Computed values

- As1 Lu1 O6 Sr2 (space group Fm-3m): r2SCAN meta-GGA volume of the unit cell 505.6 Å³, number of formula units Z 4
- In1 Li7 O4 (space group C2/m): SevenNet-l3i5 (machine-learned potential) volume of the unit cell (24 atoms) 318.7 Å³
- BaSrCeO4 (space group Pnma): r2SCAN meta-GGA volume of the unit cell 484.4 Å³, number of formula units Z 4, volume per atom 17.30 Å³
- Na1 O8 V4 (space group Cm): r²SCAN+U volume of the unit cell 286.3 Å³, number of atoms in the cell 26